Calculated properties

r2SCAN meta-GGA run on SrPdSn2Bi [I4mm] finished: cell volume = 278.9 Å³, number of formula units Z = 2
r2SCAN meta-GGA run on fcc Cu finished: cell volume = 45.85 Å³, number of atoms in the cell = 4, volume per atom = 11.46 Å³
r2SCAN+U+rVV10 run on Rb2NiMnCl6 [R-3m] finished: volume of the unit cell (hexagonal axes, 60 atoms) = 1474 Å³, volume per atom = 24.56 Å³
r2SCAN meta-GGA run on RbNiH [Cmcm] finished: cell volume V = 260.2 Å³, number of atoms in the cell = 12, volume per atom = 21.68 Å³
r2SCAN meta-GGA run on rutile-type FeO2 finished: volume of the unit cell (Z = 2) = 59.10 Å³
PET-OMat-S (machine-learned potential) run on GeSc2Se2Te2 [Imm2] finished: unit-cell volume = 375.1 Å³, number of atoms in the cell = 14
r2SCAN meta-GGA run on Ba5Ga2Al3Ge [P-6m2] finished: cell volume V = 335.2 Å³, number of atoms in the cell = 11, volume per atom = 30.47 Å³
r2SCAN meta-GGA run on Ga3AlP2As2 [Pm] finished: conventional cell volume = 172.0 Å³, number of atoms in the cell = 8
r2SCAN meta-GGA run on Li3Rh2Ga [P-3m1] finished: unit-cell volume = 79.74 Å³, number of atoms in the cell = 6
GGA-PBE run on face-centered cubic Al finished: unit-cell volume = 66.21 Å³, number of atoms in the cell = 4, volume per atom = 16.55 Å³
GGA-PBEsol run on Pb2CaMoO6 [Fm-3m] finished: volume of the unit cell (Z = 4) = 561.0 Å³
r2SCANh run on CsK2NaGe2Si2 [Pnma] finished: unit cell volume = 1063 Å³, number of atoms in the cell = 32, volume per atom = 33.23 Å³
GGA-PBEsol run on Ti2AuAg [Pmma] finished: cell volume V (8 atoms) = 130.8 Å³, volume per atom = 16.35 Å³
MACE-MPA-0+D3(BJ) (machine-learned potential) run on ScAl6GaN8 [P3m1] finished: unit-cell volume = 176.0 Å³, number of formula units Z = 1
EAM (force field) run on Ti2Mg5 [R-3m] finished: volume of the unit cell (hexagonal axes) = 444.1 Å³, number of atoms in the cell = 21
r2SCAN+rVV10 run on Ni2Si [Pmmn] finished: unit cell volume (6 atoms) = 64.13 Å³